Calculated properties

Cs2KBO3 (space group C2) by DFT (r2SCAN) -> occupation n_2p per O atom 5.1, barycentre of the filled part of the O 2p band referenced to the valence band edge Ev -2.04 eV
RaMnS2 (space group Cmcm) by r2SCAN+rVV10 -> atomic volume 26.2 Å^3/atom
Mg4TiIn5 (space group P4/mmm) by DFT (r2SCAN) -> EFG tensor eigenvalue Vzz for Ti -2.37 ×10²¹ V/m², Ti quadrupolar asymmetry parameter ηQ 0.04, Ti quadrupolar coupling magnitude 14.1 MHz, frequency of the uppermost Ti NQR line 3.03 MHz
Ba2Pd3As2 (space group P21/c) by r2SCAN+rVV10 -> As quadrupolar coupling magnitude 76.9 MHz, frequency of the uppermost As NQR line 42.5 MHz
Ru2Ni2Cu(110) surface (space group I4/mmm), 3.7 Å thick film by DFT (r2SCAN) -> work function Φ 4.92 eV
TiTa2VS8 (space group P2/m) by PBEsol+DMFT -> largest long-lived d-shell local moment in the paramagnetic state 1.567 μB, largest instantaneous d-electron local moment 2.238 μB, quasiparticle mass enhancement 1/Z 2.402
BaMn3Se4 (space group Ama2) by DFT (r2SCAN) -> ρ 4.61 g/cm3, energy above the lowest-energy combination of other phases 29 meV/atom, cohesive energy (E_coh) 4.01 eV atom⁻¹
Sc4AlN3 (space group P63/mmc) by DFT (r2SCAN) -> shear modulus 111 GPa, Young's modulus 267 GPa, Poisson's ratio σ 0.20, ρ 3.76 g/cm3, bulk modulus (K) 147 GPa, universal elastic anisotropy index 0.03
GdY7O12 (space group I212121) by DFT (r2SCAN) -> electron band mass 0.63 m₀
CaYPd2Ga2 (space group P-3m1) by DFT (r2SCAN) -> N_3d(EF) of Ca in states/(eV·Ca atom) 0.34, N_4d(EF) of Y in states/(eV·Y atom) 0.61, N_4d(EF) of Pd in states/(eV·Pd atom) 0.21, N_4s(EF) of Ga in states/(eV·Ga atom) 0.035, N_4p(EF) of Ga in states/(eV·Ga atom) 0.86
BaBi2O4 (space group C2/m), K on the Ba site (KBa) by hybrid DFT (HSE06) (remark: further charges may be stable) -> trap level Et − Ev (0/1−) 0.54 eV, trap depth Ec − Et (0/1−) 3.18 eV
GaO(120) surface (space group Pbca) by DFT (r2SCAN) -> E_surf 1.23 J/m^2